crystal & space group & method & result \\
\hline
Na2Mg(SO4)2 & P-3 & DFT-r2SCAN & magnetic moment 0.00 μB per formula unit \\
Al1 Au1 Pd6 & I4_1/amd, #141 & DFT-r2SCAN & magnetic moment 0.00 μB/formula unit \\